Computed values

- V<sub>2</sub>W<sub>3</sub>C<sub>2</sub>N<sub>3</sub> (P-6m2): DFT (PBEsol) (remark: doubtful) ρ<sub>c</sub> (phonon-limited, 300 K) 152.4 μΩ·cm